DFT results

## Na$_{3}$LiU$_{2}$Se$_{6}$ in C2/m, monoclinic
r2SCAN+rVV10 results
magnetic moment: 4.00 μB per formula unit

## Ba$_{3}$CaP$_{2}$Br$_{2}$ in Cm, monoclinic
r2SCAN+rVV10 results
net magnetic moment per formula unit: 0.00 μB

## MnNi2 in I4/mmm
r2SCAN+rVV10 results
net magnetic moment: 0.00 μB/formula unit

## NbFeIr in Imma, orthorhombic
r2SCAN results
total spin moment per formula unit: 2.29 μB